Calculated properties

AgAuSnO2 (C2/c) by SevenNet-l3i5 (machine-learned potential) → cell volume 343.0 Å³, number of formula units Z 4
TiZr₂SiO₈ (Cmm2) by MACE-MPA-0 (machine-learned potential) → volume of the unit cell (24 atoms) 268.2 Å³, volume per atom 11.17 Å³
Li2GeBr4 (I4/mmm) by PBE0 → unit cell volume (Z = 2) 419.1 Å³
Mg3Zn3Se5Te (P3m1) by r²SCAN-L → cell volume (Z = 1) 304.8 Å³
ScInCu₂O₄ (P3̄m1) by SevenNet-l3i5 (machine-learned potential) → unit cell volume 108.9 Å³, number of atoms in the cell 8, volume per atom 13.61 Å³
C₁₆H₂₀S₂ (P1̄) by HSE06+D3(BJ) (remark: doubtful: the cell isn't fully relaxed) → conventional cell volume (Z = 1) 350.1 Å³
NpB₆O₁₂ (R3̄) by r²SCAN+rVV10 → unit cell volume (hexagonal axes, Z = 3) 627.6 Å³
PbCa₂Ba (Cmcm) by r²SCAN → conventional cell volume (Z = 4) 650.5 Å³
KMg2InP (P4/nmm) by r²SCAN+rVV10 → unit cell volume 236.8 Å³, number of atoms in the cell 10
Re3B (Cmcm) by GGA-PBE → unit-cell volume (Z = 4) 199.9 Å³
Ga₃InO₆ (R3) by GGA-PBE → unit cell volume (hexagonal axes) 325.1 Å³, number of atoms in the cell 30
Mo₃Ta₂Lu₂Ca₃O₂₀ (C2/c) by HSE → unit cell volume 1528 Å³, number of formula units Z 4, volume per atom 12.73 Å³
MgPt₂La₂ (Immm) by r²SCAN → unit cell volume 239.3 Å³, number of atoms in the cell 10, volume per atom 23.93 Å³
AlPd₅ (C2/m) by r²SCAN-L → unit cell volume 179.1 Å³, number of formula units Z 2
PbNa₂GeCl₆ (R3) by r²SCAN+rVV10 → cell volume (hexagonal axes) 811.5 Å³, number of formula units Z 3
AlSnTe3 (P-31m) by rVV10 → unit cell volume 332.9 Å³, number of atoms in the cell 10